Crystal  Space group  Case  Functional  Result
La3Al2VO9  C2/m, #12  -  r2SCAN+U  electron mass parallel to the b-axis 1.0 m0; conduction-band effective mass at 20° from [101] 3.2 m0
NaBaTiNbO6  F-43m, #216  -  r²SCAN  modulus of the oxygen nuclear quadrupole coupling e²Qq/h 1.18 MHz; highest-frequency O NQR line 0.344 MHz
Y4Pt3Ga  Pmm2, #25  -  r²SCAN  formation energy from the elements -1.19 eV/atom
Sr3YNi2O8  Amm2, #38  -  HSE06  calculated E_gap 0.00 eV
TaVAuC  P-3m1, #164  -  r²SCAN  elastic shear modulus 55 GPa; modulus of elasticity in tension 151 GPa
Ca6Mg2In  P-3m1, #164  -  r²SCAN  CIELAB lightness L* 85; a* -1; color parameter b* 10; colour coordinate C* (CIELAB) 10
MoC  I41md, #109  spin-orbit: if heavy  r²SCAN  electrical resistivity of a square nanowire 8 nm wide at 300 K (r2SCAN, with any SOC correction) 44.4 uOhm cm
TaWC2  Imm2, #44  -  r²SCAN  formation energy from the elements -0.21 eV/atom
stack of two graphene sheets  -  -  r2SCAN+rVV10  layer-breathing force constant per unit area (Kz) 107 GPa/nm; shear-mode force constant per unit area 12.6 GPa/nm; vdW gap between facing atomic planes 3.38 Å
GaCrSe3  Pnma, #62  -  r²SCAN  elastic shear modulus 21.1 GPa; modulus of elasticity in tension 52.8 GPa; Poisson's ratio 0.25; volumetric mass density 4.94 g/cm3; bulk modulus B 34.7 GPa; universal anisotropy 1.2
tetrataenite (NiFe)  -  [100] axis strained uniaxially by +1.5%  r2SCAN+SOC  calculated E_gap 0.00 eV
ordered Cd0.125Mg0.875S0.75Se0.25  P3m1, #156  (0001)-plane biaxial strain: +3%, cell clamped out of plane  r²SCAN  conduction-band effective mass 0.30 m0